First-principles data

Within r2SCAN, ReOs₃ (P6₃/mmc) is found to have a magnetic moment per formula unit of 0.00 μB.